Calculated properties

K2Cd2O3 (P21/c); DFT (r2SCAN); rms vibrational amplitude of K in the a direction at 298 K: 0.183 Å; u$_{rms}$(K) along b at 298 K: 0.149 Å; rms displacement of K along c at 298 K: 0.148 Å; rms vibrational amplitude of Cd in the a direction at 298 K: 0.099 Å; u$_{rms}$(Cd) along b at 298 K: 0.118 Å; rms displacement of Cd along c at 298 K: 0.121 Å
CdAlAsSe (R3m); r2SCAN+rVV10; rms displacement of Se along c at 298 K: 0.096 Å; r.m.s. amplitude of thermal vibration of Se transverse to the c-axis at T = 298 K: 0.121 Å